Simulation summary

r²SCAN gives Mg2Ni5CuB (space group I4mm) a M_tot of 0.00 μB per formula unit.
r²SCAN gives rubidium lead trichloride (RbPbCl₃) (space group Im3̄) a M_tot of 0.00 μB per formula unit.